First-principles data

We ran DFT (r2SCAN) on MgO [Ibam] (at 600 K) and found that its cubic anharmonic force as a percentage of the harmonic force at classical thermal displacements is 21, its percentage share of four-phonon interactions in the scattering of heat-conducting phonons is 10 and its percentage of κ_lat carried by phonon coherences is 10.
When I41/amd HfSiO4(101) on I-42m Cu2WS4(001) is calculated with r2SCAN+rVV10 with HSE06 band edges, the barrier height for holes going from HfSiO4 to Cu2WS4 is -0.66 eV and the barrier height for electrons going from Cu2WS4 to HfSiO4 is 4.32 eV.